Simulation summary

NbNiSe5 (space group Cmcm) by r²SCAN+rVV10 → net magnetic moment per formula unit 0.00 μB